Formula  Space group  Method  Remark  Result  lab value
a-Hf0.74Ti0.14La0.12O1.94  -  r2SCAN+rVV10  a learned potential made the glass  vibrational entropy at 300 K 2.48 k_B per atom; zero-point energy 66.8 meV/atom  -
BeCu3Se2Te2  C2, No. 5  PBEsol+DMFT  -  electronic heat capacity coefficient γ 9.656 mJ/(mol K²)  -
CoPt2Cu4  P1  PBEsol+DMFT  -  electronic heat capacity coefficient γ 70.00 mJ/(mol K²)  -
Mg2Nb2O7  C2/m  PBEsol, harmonic  -  ratio of the lowest phonon gap's upper edge to its lower (1 if there is no gap) by PBEsol 1.25; zero-point energy by PBEsol 67.6 meV per atom; vibrational entropy at 298 K by PBEsol 230 J/(mol K)  -
Zr2InAl2  P4/mbm, No. 127  r2SCAN meta-GGA  -  energy above hull 99 meV/atom; cohesive energy 4.63 eV/atom; states at Fermi level 0.40 per eV per atom; unenhanced Sommerfeld coefficient 4.70 mJ/(mol K²); density 5.85 g/cm³  -
Mo6CoRh  Pm-3, No. 200  PBEsol+DMFT  -  electronic heat capacity coefficient γ 39.456 mJ/(mol K²)  -
La2SnTe  R-3m, No. 166  r2SCAN+rVV10  -  energy above hull 21 meV/atom; cohesive energy 5.03 eV/atom; states at Fermi level 0.17 per eV per atom; unenhanced Sommerfeld coefficient 1.56 mJ/(mol K²); density 6.21 g/cm³; formation energy with spin-orbit coupling -1.421 eV/atom  -
DyTiO3Cl  C2/m  r2SCAN meta-GGA  -  isochoric heat capacity (50 K) 22.2 J/(mol K); isochoric heat capacity (100 K) 55.8 J/(mol K); isochoric heat capacity (200 K) 97.8 J/(mol K); isochoric heat capacity (298 K) 118.8 J/(mol K); isochoric heat capacity (600 K) 140.4 J/(mol K); isochoric heat capacity (1000 K) 145.8 J/(mol K)  -
AgGaCr4Se8  F-43m, No. 216  r2SCAN meta-GGA  -  vibrational entropy (50 K) 46 J/(mol K); vibrational entropy (100 K) 151 J/(mol K); vibrational entropy (200 K) 335 J/(mol K); vibrational entropy (298 K) 461 J/(mol K); vibrational entropy (600 K) 696 J/(mol K); vibrational entropy (1000 K) 872 J/(mol K)  -
VAs  Cmcm, No. 63  r2SCAN meta-GGA  -  energy above hull 128 meV/atom; cohesive energy 4.30 eV/atom; states at Fermi level 0.54 per eV per atom; unenhanced Sommerfeld coefficient 2.56 mJ/(mol K²); density 7.05 g/cm³  VAs (Pnma): density 6.28 g/cm³
fergusonite NdNbO4  -  r2SCAN meta-GGA  -  isochoric heat capacity (50 K) 19.2 J/(mol K); isochoric heat capacity (100 K) 51.6 J/(mol K); isochoric heat capacity (200 K) 93.0 J/(mol K); isochoric heat capacity (298 K) 115.2 J/(mol K); isochoric heat capacity (600 K) 138.6 J/(mol K); isochoric heat capacity (1000 K) 145.2 J/(mol K)  -
NiAsS  Pmn21, No. 31  PBEsol+DMFT  -  electronic heat capacity coefficient γ 5.853 mJ/(mol K²)  -